DFT-HSE06 predicts that the Mg_Al-Zr_Al associate in sapphire (alumina) has a complex binding energy (energy released on pairing) for Mg_Al⁰ + Zr_Al⁺ ⇌ (Mg_Al-Zr_Al)⁺ of 0.26 eV, a complex binding energy (energy released on pairing) for Mg_Al⁻ + Zr_Al⁺ ⇌ (Mg_Al-Zr_Al)⁰ of 0.57 eV, a complex binding energy (energy released on pairing) for Mg_Al⁻ + Zr_Al⁰ ⇌ (Mg_Al-Zr_Al)⁻ of 0.14 eV and a complex binding energy (energy released on pairing) for Mg_Al⁻ + Zr_Al⁻ ⇌ (Mg_Al-Zr_Al)²⁻ of -0.41 eV.
r²SCAN+rVV10 predicts that ZrB12 (100) (Fm-3m) on top of Pr2O3 (100) (Ia-3) has a shortest film–substrate distance of 1.28 angstrom and an interface dipole of 0.88 eV.